Computed values

r²SCAN predicts that Ag₃Pb(PO₄)₂ (space group C2/m) has a formation energy of -1.51 eV per atom.
HSE06+D3 predicts that KC₂N₃ (space group C2/m) has a formation energy of -0.21 eV per atom.